First-principles data

hexagonal YTi₂Al₆ (space group P6/mmm, #191) | hybrid DFT (HSE06) | DOS within ~0.2 eV of EF 0.385 states/eV per atom | GH 64.58 GPa | aggregate Young's modulus Y (VRH) 159.8 GPa | C11 190.9 GPa | C12 67.61 GPa | C13 63.35 GPa
2H-tungsten diselenide, complex of tantalum incorporated on the tungsten sublattice and a tungsten vacancy | DFT (r2SCAN) | pair binding energy (energy released on pairing) for (Ta_W–V_W)⁻ from Ta_W⁻ + V_W⁰ 0.27 eV | pair binding energy (energy released on pairing) for (Ta_W–V_W)²⁻ from Ta_W⁻ + V_W⁻ -0.09 eV